Simulation summary

MnPdSi (Pnma, No. 62) / r2SCAN meta-GGA / (ρλ)_max (worst transport axis): 24.9 ×10⁻¹⁶ Ω m² / transport spin polarization: 55 %
Sc₃CuZn₃ (Imm2, No. 44) / r2SCAN meta-GGA / (ρλ)_max (worst transport axis): 37.7 ×10⁻¹⁶ Ω m² / transport spin polarization: 13 %
Zr₂Fe₅B₄ (Fmmm, No. 69) / r2SCAN meta-GGA / (ρλ)_max (worst transport axis): 22.1 ×10⁻¹⁶ Ω m² / transport spin polarization: 1 %
Ba₈Pt₃Cu (R3̄m, No. 166) / r2SCAN+rVV10 / (ρλ)_max (worst transport axis): 40.0 ×10⁻¹⁶ Ω m²
TaV₃Mo₈ (Cmmm, No. 65) / r2SCAN meta-GGA / (ρλ)_max (worst transport axis): 12.6 ×10⁻¹⁶ Ω m²
Zr₃Ir₄Ge₂Si₂ (Immm, No. 71) / r2SCAN meta-GGA / (ρλ)_max (worst transport axis): 24.0 ×10⁻¹⁶ Ω m²
Sc₅Ru₃ (P6₃/mcm, No. 193) / r2SCAN meta-GGA / (ρλ)_max (worst transport axis): 34.5 ×10⁻¹⁶ Ω m²
MnP₃ (Pnma, No. 62) / r2SCAN meta-GGA / (ρλ)_max (worst transport axis): 68.9 ×10⁻¹⁶ Ω m²
Pd3Pt4Zn (C2/m) / r2SCAN meta-GGA / (ρλ)_max (worst transport axis): 12.2 ×10⁻¹⁶ Ω m²
CuAuZn (I4mm, No. 107) / r2SCAN meta-GGA / (ρλ)_max (worst transport axis): 8.01 ×10⁻¹⁶ Ω m²
MgScTiS4 (Imma) / r2SCAN meta-GGA / (ρλ)_max (worst transport axis): 206 ×10⁻¹⁶ Ω m² / transport spin polarization: 100 %
Ta3W (P2/m) / r2SCAN meta-GGA / (ρλ)_max (worst transport axis): 7.05 ×10⁻¹⁶ Ω m²
ThCu₄Si₃ (P4/mmm, No. 123) / r2SCAN meta-GGA / (ρλ)_max (worst transport axis): 27.1 ×10⁻¹⁶ Ω m²
Ca₂Ni₄ZnGa₃ (P4̄m2, No. 115) / r2SCAN meta-GGA / (ρλ)_max (worst transport axis): 18.7 ×10⁻¹⁶ Ω m² / transport spin polarization: 21 %
LiAc₂Pt₄Si₃ (P4̄m2, No. 115) / r2SCAN meta-GGA / (ρλ)_max (worst transport axis): 31.9 ×10⁻¹⁶ Ω m²
Ca₂ScS₃ (P3̄m1, No. 164) / r2SCAN meta-GGA / (ρλ)_max (worst transport axis): 128 ×10⁻¹⁶ Ω m²
Ag₃PdF₈ (R3̄m, No. 166) / r2SCAN meta-GGA / (ρλ)_max (worst transport axis): 51.6 ×10⁻¹⁶ Ω m² / transport spin polarization: -100 %
IrCu2 (C2/m) / r2SCAN meta-GGA / (ρλ)_max (worst transport axis): 17.0 ×10⁻¹⁶ Ω m²
orthorhombic Ba₂ErCu₃O₇ / r2SCAN meta-GGA / (ρλ)_max (worst transport axis): 316 ×10⁻¹⁶ Ω m²
SrY₃In₄ (P4/mmm, No. 123) / r2SCAN meta-GGA / (ρλ)_max (worst transport axis): 20.9 ×10⁻¹⁶ Ω m²
TiIr4Zn2Ga (P4/mmm) / r2SCAN meta-GGA / (ρλ)_max (worst transport axis): 19.1 ×10⁻¹⁶ Ω m²
FeCo (P3̄m1, No. 164) / r2SCAN meta-GGA / (ρλ)_max (worst transport axis): 11.3 ×10⁻¹⁶ Ω m² / transport spin polarization: 81 %
ordered Mg₁.₅Zn₀.₅Pt (Cmmm, No. 65) / r2SCAN meta-GGA / (ρλ)_max (worst transport axis): 11.3 ×10⁻¹⁶ Ω m²
NbNi₆Ge (P6̄m2, No. 187) / r2SCAN meta-GGA / (ρλ)_max (worst transport axis): 39.0 ×10⁻¹⁶ Ω m²